DFT results

* ScSnIO6 (space group P312): WC (remark: doubtful: it relaxed to a cell whose proportions differ from the given one's by over 8%) hole mass (harmonic mean over directions) 2.129 m_e
* ScPd₇As₂ (space group I4/mmm, No. 139): DFT (r2SCAN) shear modulus 44.7 GPa, Young's modulus 122 GPa, Poisson ratio 0.37, density 9.57 g/cm³, hydrostatic bulk modulus 154 GPa, universal anisotropy index 0.38
* AgCu₃O₂ (space group R-3m, No. 166), Sr at the Ag position: r²SCAN with HSE06 band edges (remark: further charges may be stable) transition level above valence band (+1/0) 1.78 eV, transition level below conduction band (+1/0) 0.17 eV
* AgAl(SO₄)₂ (space group C2/m, No. 12), n-type conduction: HSE06 + SOC Seebeck coefficient at 900 K (doping 1e+18 per cm³) -572 μV/K, Seebeck coefficient at 900 K (doping 1e+19 per cm³) -375 μV/K, Seebeck coefficient at 900 K (doping 1e+20 per cm³) -188 μV/K, Seebeck coefficient at 900 K (doping 1e+21 per cm³) -53 μV/K
* orthorhombic Sb2Se3 (space group Pnma), (201) surface, ending in Se over Sb: r²SCAN+rVV10 outer atoms move out from slab middle (Se) -0.12 Å
* SrGa2Br4 (space group C2/m): r²SCAN+rVV10 electron mass (along b) 0.51 m_e, electron mass (at 4° from [10−1]) 0.94 m_e, electron mass (at 22° from the normal to the ab plane) 2.8 m_e
* Ta₂CoAl₃ (space group R-3m, No. 166): DFT-PBEsol (remark: without LO-TO splitting) top optical phonon 552 cm⁻¹
* La₂Mn₃FeSi₄ (space group P-4m2, No. 115): DFT (r2SCAN) mean Bader charge (La) 1.47 e, mean Bader charge (Mn) 0.38 e, mean Bader charge (Fe) -0.21 e, mean Bader charge (Si) -0.97 e
* C₁₇H₁₀FN₃O₂ (space group P-1, No. 2): hybrid DFT (HSE06) theoretical band gap 3.10 eV
* Mg₄IrPdIn₂ (space group P-6m2, No. 187): DFT (r2SCAN) permittivity at 633 nm (ε1) -8.0, permittivity at 633 nm (ε2) 16
* Li4CaAs2 (space group R-3m): DFT (r2SCAN) hole mass (in the ab plane) 0.37 m_e, hole mass (along c) 1.7 m_e
* TiPd12Sn3 (space group P4/mmm): DFT (r2SCAN) states at Fermi level with spin-orbit coupling 0.24 per eV per atom